Calculated properties

Task: estimate the DFT-PBE result for CdZnTe2 (space group P3m1).
Answer: volume of the unit cell (8 atoms) 262.5 Å³

Task: estimate the PET-OMat-S (machine-learned potential) result for Hf5MoC4 (space group P-3m1).
Answer: volume of the unit cell 147.8 Å³, number of formula units Z 1 and volume per atom 14.78 Å³